First-principles data

We ran r2SCAN+rVV10 on CuAlCr4Te8 in F-43m and found that its phonon band centre is 154 cm-1, its Debye temperature from the mean phonon frequency is 295 K, its maximum phonon gap is 44 cm-1, its zero-point energy (ZPE) is 28.6 meV/atom and its specific isochoric heat capacity c_v at T = 298 K is 0.250 J g⁻¹ K⁻¹.